1. Ce2NiSiI2 (P3m1): r2SCAN+rVV10 average volume per atom 29.1 A^3/atom
2. Ca₃Pd₄Sn₄ (Immm, orthorhombic): r2SCAN meta-GGA unscreened Drude plasma energy 4.62 eV, unscreened plasma energy (minimum over polarisation directions) 3.08 eV, lowest plasmon energy ħω_pl 11.24 eV, plasmonic quality factor −ε1/ε2 at 633 nm 0.79, αs (opaque sample) 37 %, fraction of daylight transmitted by a 10-nm-thick film 47 %
3. Ti₆Si₂P (P6̄2m, hexagonal): r2SCAN meta-GGA first-neighbor distance r(Ti–P) 2.44 Å, first-neighbor distance r(Ti–Si) 2.57 Å
4. Ba₂Zn₂Ga₃ (C2/m, monoclinic): r2SCAN meta-GGA compression modulus 37 GPa
5. SrCu₂S₂ (I4/mmm, tetragonal): r2SCAN meta-GGA electron effective mass m* 0.40 m_0
6. Rb₂TcCl₂I₄ (C2/m, monoclinic), (110) slab, 12.2 Å film: GGA-PBEsol surface energy per unit area 0.06 J/m^2
7. YTa7O19 (P-6c2): r2SCAN meta-GGA specific heat c at T = 300 K 0.306 J/(g K)
8. BiSeCl (R3m, rhombohedral): rev-vdW-DF2 E_form -0.73 eV atom⁻¹
9. BaSe2O5 (P21/c): r2SCAN meta-GGA Fröhlich α (holes) 8.98, average longitudinal optical (LO) phonon energy 36 meV
10. Ba₂ZrSe₂S₂ (I4/mmm, tetragonal): r2SCAN+rVV10 298 K rms displacement ⟨u_c²⟩^(1/2) of barium atoms 0.098 Å, rms thermal displacement of Ba atoms normal to the c axis at 298 K 0.121 Å, 298 K rms displacement ⟨u_c²⟩^(1/2) of zirconium atoms 0.106 Å, rms thermal displacement of Zr atoms normal to the c axis at 298 K 0.076 Å, 298 K rms displacement ⟨u_c²⟩^(1/2) of selenium atoms 0.085 Å, rms thermal displacement of Se atoms normal to the c axis at 298 K 0.134 Å
11. LaMnNiSi₂ (I4̄m2, tetragonal): r2SCAN meta-GGA stiffness matrix element C11 201 GPa, stiffness matrix element C12 59.9 GPa, stiffness matrix element C13 76.3 GPa, stiffness matrix element C33 165 GPa, stiffness matrix element C44 78.8 GPa, stiffness matrix element C66 67.9 GPa
12. ZrAu2Zn (Pmmn): r2SCAN meta-GGA optical absorption per unit volume of a small spherical particle in water between 400 and 700 nm 17 μm²/μm³, optical absorption per unit volume of a small spherical particle in water between 700 and 1350 nm 5.8 μm²/μm³
13. Ce3CuGeS7 (P63): r2SCAN meta-GGA saturation magnetic polarisation Js 0.13 T
14. Y₃TcO₇ (Amm2, orthorhombic): HSE06 hybrid DFT calculated band gap 1.91 eV
15. Rh₃Zn₂Sn (P3̄m1, trigonal): r2SCAN meta-GGA Vzz(Zn) 0.20 ×10²¹ V/m², EFG asymmetry parameter η at the Zn site 0.00, abs(CQ) for Zn 0.585 MHz, highest nuclear quadrupole resonance frequency of zinc 0.176 MHz, Vzz(Sn) 0.80 ×10²¹ V/m², EFG asymmetry parameter η at the Sn site 0.00
16. La₂FeRuGe₂ (P4̄m2, tetragonal), 1 + 1 superlattice: HSE06 hybrid DFT average DOS within approximately ±0.4 eV of the Fermi level 0.580 states/eV per atom, G_Hill 37.84 GPa, Young's modulus E in the Hill approximation 95.56 GPa, highest Γ-point phonon frequency of the simulation cell 267.4 cm^-1, VRH Poisson's ratio 0.263, polycrystalline longitudinal sound velocity 3.966 km/s
17. monoclinic ScNbO₄(010) covered by monoclinic Nb₂O₅(111): r2SCAN+rVV10 work of interfacial separation 1.00 J/m^2, shortest interatomic distance across the interface 2.09 Å, potential step due to the interface dipole 0.42 eV
18. Ba3GeO (R-3), (10-14) surface: r2SCAN meta-GGA vacuum work function 2.29 eV
19. Cd₂SnSiP₄ (I4̄, tetragonal), -2.4% biaxial strain in the (110) plane: mBEEF strain energy 12.67 meV atom⁻¹, average in-plane normal stress (+ tensile, − compressive) -3.462 GPa
20. BaSi(PO₄)₂ (C2/m, monoclinic), small electron polaron: r2SCAN meta-GGA trapping energy 0.07 eV, level position below the CBM 0.87 eV, strain energy of the distorted lattice 0.80 eV
21. CsHS (P2₁/m, monoclinic), -0.5% biaxial strain in the (010) plane: GGA-PBEsol average volume per atom 29.3 A^3/atom
22. B2 FeCo: PBEsol+DMFT at 600 K with a fixed double counting magnetic-ion contribution to the states at the poorer edge of the DMFT gap (0 if there is no gap or a wide band sets it) 0.00 %
23. GaN(0001)/ZrRu interface: r2SCAN meta-GGA γ_int 1.38 J/m^2
24. PdSb2 (Pnnm), -1.2% uniaxial strain along [010]: optB86b-vdW average DOS within approximately ±0.2 eV of the Fermi level 0.387 states/eV per atom, strain energy 1.320 meV atom⁻¹, tension-positive uniaxial stress -1.541 GPa